Simulation summary

EuIn2P2 (P63/mmc) was studied in r²SCAN+rVV10, where its CIELAB lightness L* equals 66, its CIELAB red-green coordinate a* equals -1, its color parameter b* equals -10 and its chroma C* equals 10.
Pd$_3$Sr$_2$Ge (R$\bar{3}$m) was studied in r2SCAN, where its CIELAB lightness L* equals 79, its CIELAB red-green coordinate a* equals 3, its color parameter b* equals 6 and its chroma C* equals 7.
In$_8$PtCa$_2$ (P4/mmm) was studied in r2SCAN, where its CIELAB lightness L* equals 89, its CIELAB red-green coordinate a* equals 0.00, its color parameter b* equals 2 and its chroma C* equals 2.
Within r2SCAN, ZrIrPdSn (F-43m) is found to have a CIELAB lightness L* of 74, a CIELAB red-green coordinate a* of -1, a color parameter b* of 4 and a chroma C* of 4.
Within r2SCAN, Rh2Si (Fm-3m) is found to have a CIELAB lightness L* of 80, a CIELAB red-green coordinate a* of 7, a color parameter b* of 0.00 and a chroma C* of 7.
AlCa (Cmcm) was studied in r2SCAN, where its CIELAB lightness L* equals 80, its CIELAB red-green coordinate a* equals 1, its color parameter b* equals 3 and its chroma C* equals 3.
Within r2SCAN, Ni$_4$HoB (P6/mmm) is found to have a CIELAB lightness L* of 83, a CIELAB red-green coordinate a* of 0.00, a color parameter b* of 3 and a chroma C* of 3.
Within r2SCAN, InPd$_8$Ge$_2$ (C2/m) is found to have a CIELAB lightness L* of 79, a CIELAB red-green coordinate a* of 2, a color parameter b* of 6 and a chroma C* of 6.